We ran PET-OMAD-S (machine-learned potential) on Sc$_2$GeTe$_4$ (I$\bar{4}$m2) and found that its cell volume is 391.8 Å³ and its number of atoms in the cell is 14.

When Nb$_3$TaO$_8$ (Cmmm) is calculated with SevenNet-l3i5 (machine-learned potential), the cell volume V is 294.0 Å³ and the number of formula units Z is 2.

We ran PET-MAD-S 1.6 (machine-learned potential) on Ag3ZrF7 (R3m) and found that its cell volume V (hexagonal axes, Z = 3) is 464.2 Å³.

When CaLuPd2 (Fm-3m) is calculated with r2SCAN, the conventional cell volume is 327.5 Å³, the number of formula units Z is 4 and the volume per atom is 20.47 Å³.

When SrBr$_3$ (P$\bar{1}$) is calculated with PBEsol, the unit cell volume (8 atoms) is 276.0 Å³.

When Ga$_2$Al$_4$As$_3$Bi$_3$ (P3m1) is calculated with PET-OMat-S (machine-learned potential), the volume of the conventional unit cell (12 atoms) is 342.0 Å³ and the volume per atom is 28.50 Å³.

When LuLiO$_2$ (I4$_1$/amd) is calculated with PET-OMat-S (machine-learned potential), the cell volume (Z = 4) is 190.8 Å³.

When Au$_3$La$_3$As$_4$ (P$\bar{3}$m1) is calculated with r2SCAN+rVV10, the unit cell volume (10 atoms) is 261.1 Å³.

When PdAg (P-6m2) is calculated with BEEF-vdW, the volume of the conventional unit cell is 34.02 Å³ and the number of atoms in the cell is 2.

We ran PBEsol on hexagonal diamond (C) and found that its unit-cell volume (4 atoms) is 22.45 Å³.

We ran r2SCAN+rVV10 on CdPdAs (F$\bar{4}$3m) and found that its cell volume V (12 atoms) is 233.9 Å³ and its volume per atom is 19.49 Å³.

When Sn$_2$Mg$_2$PAs$_3$ (C2) is calculated with PET-OMAD-S (machine-learned potential), the conventional cell volume (16 atoms) is 429.3 Å³.